DFT results

## Be2Sn2As3P in C2
r2SCAN results
shear modulus μ: 49 GPa
Young modulus: 119 GPa

## cubic Cu3 Te4 Zr1 in P4̄3m, No. 215
r2SCAN+rVV10 results
shear modulus μ: 16.9 GPa
Young modulus: 43.9 GPa
ν: 0.30
mass per unit volume: 6.30 g/cm3
bulk modulus B: 36.5 GPa
universal anisotropy index (5G_V/GR + KV/KR − 6): 0.00

## tetragonal Ba3 F1 Nb4 O14 Ru1 in P4bm, No. 100
r2SCAN results
shear modulus μ: 74 GPa
Young modulus: 188 GPa

## orthorhombic Rh5 Zn6 in Immm, No. 71
r2SCAN results
shear modulus μ: 61.6 GPa
Young modulus: 164 GPa
ν: 0.33
mass per unit volume: 9.71 g/cm3
bulk modulus B: 164 GPa
universal anisotropy index (5G_V/GR + KV/KR − 6): 0.62

## trigonal Be2 Ca1 P2 in P3̄m1, No. 164
r2SCAN results
shear modulus μ: 65.5 GPa
Young modulus: 156 GPa
ν: 0.19
mass per unit volume: 2.49 g/cm3
bulk modulus B: 85.2 GPa
universal anisotropy index (5G_V/GR + KV/KR − 6): 0.33

## YTa2Al4 in I4/mmm
r2SCAN results
shear modulus μ: 90.0 GPa
Young modulus: 219 GPa
ν: 0.22
mass per unit volume: 7.23 g/cm3
bulk modulus B: 129 GPa
universal anisotropy index (5G_V/GR + KV/KR − 6): 0.24

## triclinic Ga1 O8 Rb1 Si3 in P1̄, No. 2
r2SCAN results
shear modulus μ: 27.2 GPa
Young modulus: 70.3 GPa
ν: 0.29
mass per unit volume: 3.19 g/cm3
bulk modulus B: 49.1 GPa
universal anisotropy index (5G_V/GR + KV/KR − 6): 2.9

## gamma-Ag₉In₄
r2SCAN results
shear modulus μ: 37 GPa
Young modulus: 97 GPa

## tetragonal Ca2 Cl7 Rb3 in I4/mmm, No. 139
r2SCAN results
shear modulus μ: 11 GPa
Young modulus: 29 GPa

## trigonal Co1 In3 Pd2 in P3̄m1, No. 164
PBEsol results
shear modulus μ: 27 GPa
Young modulus: 77 GPa

## CoPtO₂ delafossite
r2SCAN+U results
shear modulus μ: 119 GPa
Young modulus: 311 GPa
ν: 0.30
mass per unit volume: 11.6 g/cm3
bulk modulus B: 254 GPa
universal anisotropy index (5G_V/GR + KV/KR − 6): 0.84

## Ba2AsTe4 in P21/m
r2SCAN+rVV10 results
shear modulus μ: 13.4 GPa
Young modulus: 34.5 GPa
ν: 0.29
mass per unit volume: 5.66 g/cm3
bulk modulus B: 27.4 GPa

## Nb2Ru6B in Fm-3m
r2SCAN results
shear modulus μ: 142 GPa
Young modulus: 366 GPa
ν: 0.29
mass per unit volume: 10.8 g/cm3
bulk modulus B: 290 GPa
universal anisotropy index (5G_V/GR + KV/KR − 6): 0.24

## triclinic C₂₂H₃₂Na₂O₁₆ in P1̄, No. 2
r2SCAN+rVV10 results
shear modulus μ: 9.2 GPa
Young modulus: 24.3 GPa
ν: 0.32
mass per unit volume: 1.52 g/cm3
bulk modulus B: 18.9 GPa
universal anisotropy index (5G_V/GR + KV/KR − 6): 2.7

## monoclinic N5 O1 Ti6 in C2/m, No. 12
r2SCAN results
shear modulus μ: 175 GPa
Young modulus: 435 GPa
ν: 0.24
mass per unit volume: 5.41 g/cm3
bulk modulus B: 277 GPa
universal anisotropy index (5G_V/GR + KV/KR − 6): 0.13

## monoclinic K1 Nd1 S4 Si1 in P2₁, No. 4
r2SCAN+rVV10 results
shear modulus μ: 16.3 GPa
Young modulus: 40.8 GPa
ν: 0.25
mass per unit volume: 3.23 g/cm3
bulk modulus B: 26.7 GPa
universal anisotropy index (5G_V/GR + KV/KR − 6): 0.74
observed: K1 Nd1 S4 Si1 (monoclinic): density = 3.211 g/cm³ (single crystal, X-ray density)